DFT results

CuCoTiS4 (Imma) | DFT-r2SCAN | shear modulus G 44.7 GPa | modulus of elasticity 118 GPa | Poisson's ratio ν 0.32 | mass density 4.29 g/cm3 | bulk modulus 108 GPa | universal anisotropic index 0.11
Sc2S3 (scandium sesquisulfide) (Fddd) | r²SCAN+rVV10 | shear modulus G 43 GPa | modulus of elasticity 106 GPa
ZnAl3SiN5 (P2221) | DFT-r2SCAN | shear modulus G 131 GPa | modulus of elasticity 326 GPa
C8H12FNO4S (P-1) | r²SCAN+rVV10 | shear modulus G 5.5 GPa | modulus of elasticity 14.6 GPa | Poisson's ratio ν 0.32 | mass density 1.65 g/cm3 | bulk modulus 12.5 GPa | universal anisotropic index 2.8
GaNiNd3Se7 (P63) | DFT-r2SCAN | shear modulus G 26.2 GPa | modulus of elasticity 67.4 GPa | Poisson's ratio ν 0.29 | mass density 6.21 g/cm3 | bulk modulus 52.4 GPa | universal anisotropic index 0.17
Cu4La3P4F2 (I4/mmm) | DFT-r2SCAN | shear modulus G 51.5 GPa | modulus of elasticity 133 GPa | Poisson's ratio ν 0.29 | mass density 6.36 g/cm3 | bulk modulus 107 GPa | universal anisotropic index 0.32
Cu2Au8In (C2/m) | DFT-r2SCAN | shear modulus G 21.8 GPa | modulus of elasticity 62.1 GPa | Poisson's ratio ν 0.43 | mass density 16.3 g/cm3 | bulk modulus 140 GPa | universal anisotropic index 1.4
BiY4Se3 (Cmmm) | r²SCAN+rVV10 | shear modulus G 41.8 GPa | modulus of elasticity 107 GPa | Poisson's ratio ν 0.27 | mass density 6.53 g/cm3 | bulk modulus 78.4 GPa | universal anisotropic index 2.1
Nd2N (R-3m) | r²SCAN+rVV10 | shear modulus G 20 GPa | modulus of elasticity 54 GPa
Ga3Ir2Ni (P4/mmm) | DFT-r2SCAN | shear modulus G 67.7 GPa | modulus of elasticity 184 GPa | Poisson's ratio ν 0.36 | mass density 13.6 g/cm3 | bulk modulus 218 GPa | universal anisotropic index 0.99
V2O5H2 (C2/m) | r²SCAN+rVV10 | shear modulus G 32 GPa | modulus of elasticity 84 GPa
Ni2LaGeSb (P4/nmm) | r²SCAN+rVV10 | shear modulus G 47 GPa | modulus of elasticity 124 GPa
Cr4FeMgO8 (F-43m) | r²SCAN+U | shear modulus G 72 GPa | modulus of elasticity 192 GPa
Na6Cu3Ti2GeO12 (C2/m) | r²SCAN+U | shear modulus G 70 GPa | modulus of elasticity 174 GPa
PtMnTi2Sb2 (R3m) | DFT-r2SCAN | shear modulus G 58.8 GPa | modulus of elasticity 150 GPa | Poisson's ratio ν 0.27 | mass density 8.48 g/cm3 | bulk modulus 109 GPa | universal anisotropic index 0.09
MoNb2CN2 (Pmm2) | DFT-r2SCAN | shear modulus G 234 GPa | modulus of elasticity 571 GPa
Sc3Mg3Pt2 (P-62m) | DFT-r2SCAN | shear modulus G 26.5 GPa | modulus of elasticity 71.8 GPa | Poisson's ratio ν 0.36 | mass density 6.08 g/cm3 | bulk modulus 83.5 GPa | universal anisotropic index 0.04
RaTl4Se7 (Pc) | r²SCAN+rVV10 | shear modulus G 6 GPa | modulus of elasticity 17 GPa
CrNi3Se2S2 (Cmm2) | DFT-r2SCAN | shear modulus G 21.3 GPa | modulus of elasticity 56.0 GPa | Poisson's ratio ν 0.31 | mass density 5.07 g/cm3 | bulk modulus 49.2 GPa | universal anisotropic index 1.2
FeP2O7 (P21) | r²SCAN+U | shear modulus G 30.3 GPa | modulus of elasticity 77.6 GPa | Poisson's ratio ν 0.28 | mass density 2.81 g/cm3 | bulk modulus 55.9 GPa | universal anisotropic index 1.4
Pt3Ti5 (P-4m2) | DFT-r2SCAN | shear modulus G 82.1 GPa | modulus of elasticity 215 GPa | Poisson's ratio ν 0.31 | mass density 11 g/cm3 | bulk modulus 189 GPa | universal anisotropic index 0.23
GaS (P-3m1) | DFT-r2SCAN | shear modulus G 15 GPa | modulus of elasticity 38 GPa
CoNi2 (P-3m1) | DFT-r2SCAN | shear modulus G 104 GPa | modulus of elasticity 270 GPa
C14 Os2Tb | DFT-r2SCAN | shear modulus G 48.0 GPa | modulus of elasticity 135 GPa | Poisson's ratio ν 0.40 | mass density 16.7 g/cm3 | bulk modulus 225 GPa | universal anisotropic index 0.13
Hf4SbAsP2 (P-6m2) | DFT-r2SCAN | shear modulus G 81.1 GPa | modulus of elasticity 203 GPa | Poisson's ratio ν 0.25 | mass density 10.3 g/cm3 | bulk modulus 136 GPa | universal anisotropic index 0.71
Sc5AsS5 (C2/m) | DFT-r2SCAN | shear modulus G 59.0 GPa | modulus of elasticity 144 GPa | Poisson's ratio ν 0.22 | mass density 3.52 g/cm3 | bulk modulus 85.9 GPa | universal anisotropic index 0.44
Hf3PSe3 (I4132) | r²SCAN+rVV10 | shear modulus G 62 GPa | modulus of elasticity 149 GPa
Ga5ZnCo2 (P42/m) | DFT-r2SCAN | shear modulus G 71.6 GPa | modulus of elasticity 177 GPa | Poisson's ratio ν 0.24 | mass density 7.26 g/cm3 | bulk modulus 112 GPa | universal anisotropic index 0.40
Tb5Sb3 (P63/mcm) | r²SCAN+rVV10 | shear modulus G 42.6 GPa | modulus of elasticity 107 GPa | Poisson's ratio ν 0.26 | mass density 8.82 g/cm3 | bulk modulus 73.7 GPa | universal anisotropic index 0.09
In2AgCo2Sc5 (P4/mbm) | DFT-r2SCAN | shear modulus G 33.3 GPa | modulus of elasticity 88.2 GPa | Poisson's ratio ν 0.32 | mass density 5.77 g/cm3 | bulk modulus 82.3 GPa | universal anisotropic index 0.66
AuCo2Hf3 (P4/mmm) | DFT-r2SCAN | shear modulus G 58.7 GPa | modulus of elasticity 156 GPa | Poisson's ratio ν 0.33 | mass density 13.8 g/cm3 | bulk modulus 151 GPa | universal anisotropic index 0.34
FeNb14Ta (P4/mmm) | DFT-r2SCAN | shear modulus G 30.7 GPa | modulus of elasticity 86.9 GPa | Poisson's ratio ν 0.42 | mass density 9.06 g/cm3 | bulk modulus 172 GPa | universal anisotropic index 1.7